According to r²SCAN and r²SCAN+rVV10, carbonyl sulfide (COS) (R3m, #160) has a highest polar longitudinal optical phonon frequency of 2135 cm^-1. According to r²SCAN, the (101) surface plane of Ir3Fe (I4/mmm, #139) (outermost layer half a plane of Fe, subsurface Ir) has a local magnetic moment of the topmost Fe atoms of 3.33 μ_B.